hafnium disulphide in I4₁/amd / r²SCAN / magnetic moment: 0.00 μB/formula unit
IrRh₂Sb₃Te₃ in P2₁ / r²SCAN / magnetic moment: 0.00 μB/formula unit